DFT results

compound; space group; case; theory; result
NaTbSe₂; R3̄m; calculated at 300 K; r²SCAN+rVV10; "phononic part of the thermal conductivity 3.8 W m⁻¹ K⁻¹; isotopically pure κ_ph 3.8 W m⁻¹ K⁻¹; lattice contribution to the thermal conductivity with 100 nm grains 3.0 W m⁻¹ K⁻¹; lattice thermal diffusivity 2.4 mm²/s; constant-volume heat capacity 1.58 MJ/(m³ K); heat-capacity-weighted anharmonic linewidth-to-frequency ratio in percent 1.6"
Ca₂MgMnSe₄; P2/m; calculated at 300 K; r2SCAN meta-GGA; "phononic part of the thermal conductivity 3.4 W m⁻¹ K⁻¹; isotopically pure κ_ph 3.4 W m⁻¹ K⁻¹; lattice contribution to the thermal conductivity with 100 nm grains 2.6 W m⁻¹ K⁻¹; lattice thermal diffusivity 2.0 mm²/s; constant-volume heat capacity 1.71 MJ/(m³ K); heat-capacity-weighted anharmonic linewidth-to-frequency ratio in percent 2.4"
Ca2BiCrO6; P21/m; at 300 K; r²SCAN+U; "a-axis phonon thermal conductivity κ_ph 3.4 W m⁻¹ K⁻¹; lattice contribution to the b-axis thermal conductivity 3.8 W m⁻¹ K⁻¹; lattice thermal conductivity κ_l in the c direction 3.6 W m⁻¹ K⁻¹"
AgCr(PO₄)₂; P1̄; calculated at 300 K; r²SCAN+U; "phononic part of the thermal conductivity 6.0 W m⁻¹ K⁻¹; isotopically pure κ_ph 6.0 W m⁻¹ K⁻¹; lattice contribution to the thermal conductivity with 100 nm grains 4.4 W m⁻¹ K⁻¹; lattice thermal diffusivity 2.6 mm²/s; constant-volume heat capacity 2.26 MJ/(m³ K); heat-capacity-weighted anharmonic linewidth-to-frequency ratio in percent 1.6"
γ-CoV₂O₆; -; calculated at 300 K; r²SCAN+U; "phononic part of the thermal conductivity 4.7 W m⁻¹ K⁻¹; isotopically pure κ_ph 4.7 W m⁻¹ K⁻¹; lattice contribution to the thermal conductivity with 100 nm grains 3.6 W m⁻¹ K⁻¹; lattice thermal diffusivity 1.7 mm²/s; constant-volume heat capacity 2.73 MJ/(m³ K); heat-capacity-weighted anharmonic linewidth-to-frequency ratio in percent 1.9"
BaIn2Te2Se2; Cccm; at 600 K; r²SCAN+rVV10; "a-axis phonon thermal conductivity κ_ph 1.0 W m⁻¹ K⁻¹; lattice contribution to the b-axis thermal conductivity 0.62 W m⁻¹ K⁻¹; lattice thermal conductivity κ_l in the c direction 0.55 W m⁻¹ K⁻¹"
Mg3Cr2Si3O12; Ia-3d; at 300 K; r²SCAN+U; "phononic part of the thermal conductivity 2.2 W m⁻¹ K⁻¹; isotopically pure κ_ph 2.3 W m⁻¹ K⁻¹; lattice contribution to the thermal conductivity with 100 nm grains 2.1 W m⁻¹ K⁻¹; lattice thermal diffusivity 0.75 mm²/s; constant-volume heat capacity 2.87 MJ/(m³ K); heat-capacity-weighted anharmonic linewidth-to-frequency ratio in percent 5.7"
Fe₂SeS₃; Pm; calculated at 600 K; r2SCAN meta-GGA; "a-axis phonon thermal conductivity κ_ph 11 W m⁻¹ K⁻¹; lattice contribution to the b-axis thermal conductivity 18 W m⁻¹ K⁻¹; lattice thermal conductivity κ_l in the c direction 11 W m⁻¹ K⁻¹"
CuPdP₂O₇; C2/c; calculated at 300 K; r2SCAN meta-GGA; "a-axis phonon thermal conductivity κ_ph 6.1 W m⁻¹ K⁻¹; lattice contribution to the b-axis thermal conductivity 4.0 W m⁻¹ K⁻¹; lattice thermal conductivity κ_l in the c direction 5.0 W m⁻¹ K⁻¹"
BaMnP₂O₇; P2₁/c; calculated at 600 K; r²SCAN+U; "a-axis phonon thermal conductivity κ_ph 0.99 W m⁻¹ K⁻¹; lattice contribution to the b-axis thermal conductivity 1.1 W m⁻¹ K⁻¹; lattice thermal conductivity κ_l in the c direction 0.77 W m⁻¹ K⁻¹"
AgAlSnSe₄; I4̄; calculated at 300 K; r²SCAN+rVV10; "phononic part of the thermal conductivity 2.0 W m⁻¹ K⁻¹; isotopically pure κ_ph 2.0 W m⁻¹ K⁻¹; lattice contribution to the thermal conductivity with 100 nm grains 1.2 W m⁻¹ K⁻¹; lattice thermal diffusivity 1.4 mm²/s; constant-volume heat capacity 1.46 MJ/(m³ K); heat-capacity-weighted anharmonic linewidth-to-frequency ratio in percent 2.2"
alpha-SrAl₂O₄; -; calculated at 300 K; r2SCAN meta-GGA; "a-axis phonon thermal conductivity κ_ph 2.8 W m⁻¹ K⁻¹; lattice contribution to the b-axis thermal conductivity 2.5 W m⁻¹ K⁻¹; lattice thermal conductivity κ_l in the c direction 2.8 W m⁻¹ K⁻¹"
MnTiTeO6; P-31c; at 600 K; r²SCAN+U; "phononic part of the thermal conductivity 2.8 W m⁻¹ K⁻¹; isotopically pure κ_ph 2.8 W m⁻¹ K⁻¹; lattice contribution to the thermal conductivity with 100 nm grains 2.4 W m⁻¹ K⁻¹; lattice thermal diffusivity 0.87 mm²/s; constant-volume heat capacity 3.25 MJ/(m³ K); heat-capacity-weighted anharmonic linewidth-to-frequency ratio in percent 4.5"
BaZnOS; Cmcm; calculated at 600 K; r2SCAN meta-GGA; "a-axis phonon thermal conductivity κ_ph 1.7 W m⁻¹ K⁻¹; lattice contribution to the b-axis thermal conductivity 1.3 W m⁻¹ K⁻¹; lattice thermal conductivity κ_l in the c direction 2.0 W m⁻¹ K⁻¹"
BaNd₂In₂O₇; P4₂/mnm; calculated at 300 K; r2SCAN meta-GGA; "a-axis phonon thermal conductivity κ_ph 3.0 W m⁻¹ K⁻¹; lattice contribution to the b-axis thermal conductivity 3.0 W m⁻¹ K⁻¹; lattice thermal conductivity κ_l in the c direction 2.7 W m⁻¹ K⁻¹"
Hg₂SnSiAs₄; I4̄; calculated at 300 K; r²SCAN+rVV10; "phononic part of the thermal conductivity 0.88 W m⁻¹ K⁻¹; isotopically pure κ_ph 0.89 W m⁻¹ K⁻¹; lattice contribution to the thermal conductivity with 100 nm grains 0.66 W m⁻¹ K⁻¹; lattice thermal diffusivity 0.59 mm²/s; constant-volume heat capacity 1.50 MJ/(m³ K); heat-capacity-weighted anharmonic linewidth-to-frequency ratio in percent 3.0"